Simulation summary

Calculations on RbK2Cu3Sb2 (space group R-3m) with r²SCAN+SOC yield a r2SCAN+SOC band gap of 1.31 eV. With DFT-PBEsol, we obtain for Cl4I2K2Te (space group I4/m, No. 87) a minimum optical phonon frequency ω_min at the Γ point (imaginary modes negative) of 26.17 1/cm, a mean high-frequency relative permittivity of 3.979, a n∞ (orientational average) of 1.995 and a linear birefringence (e-ray index minus o-ray index) of 0.315. With r²SCAN+rVV10, we obtain for Br3IrTe6 (space group R-3c, No. 167) a B/G of 2.43, a longitudinal acoustic velocity of 2.41 km s⁻¹, a shear sound velocity of 1.24 km s⁻¹, an average elastic wave velocity vm of 1.39 km s⁻¹, a Debye temperature TD of 132 K and a minimal lattice thermal conductivity (k_min) of 0.28 W/m·K. With DFT-r2SCAN, we obtain for a neutral Al vacancy (next to 4 N) in Ga3Al3N5P (space group Cm) (36-atom cell, from the pure elements) a defect formation enthalpy ΔHf of 7.54 eV.